First-principles data

r²SCAN gives Zn₃InAlN₄ [Pna2₁] a unit cell volume (Z = 8) of 879.1 Å³.
rev-vdW-DF2 gives HfSTe [P3m1] a unit cell volume (Z = 1) of 78.03 Å³.
PBEsol predicts that Cd₃Zn₂Se₂S₂Te [Imm2] has a unit cell volume of 505.1 Å³ and a number of atoms in the cell of 20.
r2SCAN+rVV10 predicts that Cu₃Te₂Se [Imm2] has a unit cell volume (Z = 2) of 273.5 Å³ and a volume per atom of 22.79 Å³.
PBE gives Co₅Cu₃ [P-6m2] a unit cell volume (8 atoms) of 90.78 Å³.
r²SCAN predicts that K3YTe2O9 [P63/mmc] has a unit cell volume (30 atoms) of 446.1 Å³ and a volume per atom of 14.87 Å³.
PBEsol predicts that Hg₃SnSeTe₃ [R3m] has a unit cell volume (hexagonal axes) of 642.6 Å³, a number of formula units Z of 3 and a volume per atom of 26.77 Å³.
SevenNet-0 (machine-learned potential) predicts that Ti₄Co₃Ni₅Sn₄ [P-43m] has a unit cell volume of 227.1 Å³ and a number of formula units Z of 1.
RPBE gives HgSiCS [P3m1] a unit cell volume of 66.65 Å³ and a number of formula units Z of 1.
PBEsol gives Pt₂Cu₃ [R-3m] a unit cell volume (hexagonal axes, 15 atoms) of 196.5 Å³.
PET-MAD-S 1.6+D3(BJ) (machine-learned potential) gives BaPbF₆ [R-3] a unit cell volume (hexagonal axes) of 356.5 Å³ and a number of formula units Z of 3.
r²SCAN predicts that Mg₂CoH₅ [I4mm] has a unit cell volume of 128.0 Å³ and a number of formula units Z of 2.
MACE-MPA-0 (machine-learned potential) gives A15 Mo₃Pt [Pm-3n] a unit cell volume (Z = 2) of 125.9 Å³.
r2SCAN+U predicts that V₅O₁₂ [P2₁/c] has a unit cell volume (Z = 4) of 1000 Å³ and a volume per atom of 14.71 Å³.
r²SCAN gives Zr3TiO [Pm-3m] a unit cell volume (5 atoms) of 89.70 Å³.
r2SCAN+rVV10 gives IrPtAg₂Cu₆ [Pm] a unit cell volume (Z = 1) of 132.8 Å³.
HSE06+D3 predicts that Ag₂BeGeTe₄ [I-4] has a unit cell volume of 434.1 Å³ and a number of formula units Z of 2.
r²SCAN predicts that Rh2PtB2 [Cc] has a unit cell volume (Z = 4) of 229.0 Å³.
rev-vdW-DF2 predicts that Bi₈S₃ [R-3m] has a unit cell volume (hexagonal axes, 33 atoms) of 1019 Å³ and a volume per atom of 30.88 Å³.
PBEsol predicts that Ba₃Mo₂O₉ [R-3c] has a unit cell volume (hexagonal axes) of 1210 Å³ and a number of formula units Z of 6.
PET-MAD-S 1.6 (machine-learned potential) predicts that LaSF [P-6m2] has a unit cell volume of 59.49 Å³ and a number of atoms in the cell of 3.
PET-OMat-S (machine-learned potential) predicts that NiSnTa₂O₈ [C2/m] has a unit cell volume of 340.4 Å³ and a number of atoms in the cell of 24.
rev-vdW-DF2 predicts that SnTe [Cmcm] has a unit cell volume of 254.8 Å³ and a number of formula units Z of 4.
r²SCAN gives KSeO2Cl [P21/m] a unit cell volume (Z = 2) of 224.7 Å³.